## Cs4Rb2AuO [Cm, no. 8]
DFT-r2SCAN results
number of interstitial electrons per formula unit: 0.11